Calculated properties

ordered BeTe$_{0.5}$Se$_{0.5}$ (I-42d), V$_{Se}$ by r²SCAN with HSE06 band edges → emission width at 300 K (electron capture at charge +1) 0.44 eV
Sr$_2$ZnO$_3$ (Pnma), V$_{Zn}$ by r²SCAN with HSE06 band edges (remark: further charges may be stable) → emission width at 300 K (electron capture at charge -1) 0.56 eV
ordered In$_{0.2}$Al$_{0.8}$Sb (Imm2), Sn$_{In}$ by r²SCAN+rVV10 with HSE06 band edges → emission width at 300 K (hole capture at charge 0) 0.19 eV
La$_2$ScAlO$_6$ (P2$_1$/c), Eu$_{La}$ by r²SCAN with HSE06 band edges → emission width at 300 K (hole capture at charge -1) 0.53 eV
Ca$_3$Si$_8$P$_{14}$ (P2$_1$/c), V$_{Si}$, 4e site (0.08, 0.19, 0.46) by r²SCAN with HSE06 band edges (remark: further charges may be stable) → emission width at 300 K (electron capture at charge +1) 0.28 eV
Ca(N$_3$)$_2$ (Fddd), P$_{N}$, 16g (0.12, 0.12, 0.5) by r²SCAN with HSE06 band edges → emission width at 300 K (hole capture at charge -1) 0.85 eV
spinel ZnGa2O4 (Fd-3m), N on O's site by r²SCAN with HSE06 band edges → emission width at 300 K (electron capture at charge 0) 0.64 eV
La$_3$CuSiS$_7$ (P6$_3$), vanadium-on-Cu substitution by r²SCAN with HSE06 band edges (remark: further charges may be stable) → emission width at 300 K (electron capture at charge +2) 0.31 eV
BN (F-43m), N$_{i}$ by hybrid DFT (HSE06) → emission width at 300 K (electron capture at charge 0) 0.77 eV
ZnSeO$_3$ (Pnma), H$_{i}$ by r²SCAN with HSE06 band edges → emission width at 300 K (hole capture at charge 0) 0.73 eV
KBi$_4$F$_{13}$ (I-4), O$_{F}$, 2c position, (x, y, z) = (0, 0.5, 0.25) by r²SCAN with HSE06 band edges (remark: further charges may be stable) → emission width at 300 K (electron capture at charge 0) 0.71 eV
Ag$_2$CdGeS$_4$ (Pmn2$_1$), Sb$_{Ge}$ by r²SCAN with HSE06 band edges → emission width at 300 K (hole capture at charge 0) 0.38 eV
La$_4$Al$_2$O$_9$ (P2$_1$/c), La$_{i}$ by r²SCAN with HSE06 band edges → emission width at 300 K (hole capture at charge +2) 0.57 eV
Zn$_2$SnSiP$_4$ (I-4), V$_{P}$ by r²SCAN with HSE06 band edges → emission width at 300 K (electron capture at charge +1) 0.25 eV
Cu$_2$SiSe$_3$ (Cc), Cu$_{i}$ by r²SCAN with HSE06 band edges (remark: further charges may be stable) → emission width at 300 K (hole capture at charge -1) 0.27 eV
zinc-blende GeSi (F-43m), Na on Ge's site by r²SCAN with HSE06 band edges (remark: further charges may be stable) → emission width at 300 K (hole capture at charge -2) 0.23 eV
leiteite (ZnAs$_2$O$_4$), Se$_{As}$, 4e site (0.49, 0.72, 0.91) by r²SCAN+rVV10 with HSE06 band edges (remark: further charges may be stable) → emission width at 300 K (hole capture at charge -1) 0.58 eV
zinc-blende ZnSe (F-43m), Ti$_{i}$ by r²SCAN with HSE06 band edges (remark: further charges may be stable) → emission width at 300 K (hole capture at charge +1) 0.29 eV
4H-SiC (P63mc), Cr on C's site, site 2a at 0 0 0.19 by hybrid DFT (HSE06) (remark: further charges may be stable) → emission width at 300 K (hole capture at charge 0) 0.45 eV
low quartz (SiO$_2$), Pt$_{Si}$ by hybrid DFT (HSE06) → emission width at 300 K (electron capture at charge 0) 0.77 eV
AgScP$_2$S$_6$ (P-31c), As$_{S}$ by r²SCAN+rVV10 with HSE06 band edges → emission width at 300 K (electron capture at charge 0) 0.34 eV
wolframite-type ScNbO$_4$ (P2/c), Ti$_{Nb}$ by r²SCAN with HSE06 band edges (remark: further charges may be stable) → emission width at 300 K (electron capture at charge 0) 0.68 eV
BeZnSi$_2$As$_4$ (I-4), P$_{Si}$, Wyckoff position 2d (0, 0.5, 0.75) by r²SCAN with HSE06 band edges → emission width at 300 K (hole capture at charge 0) 0.25 eV
In3AlP4 (P-43m), P on Al's site by r²SCAN with HSE06 band edges → emission width at 300 K (hole capture at charge +1) 0.29 eV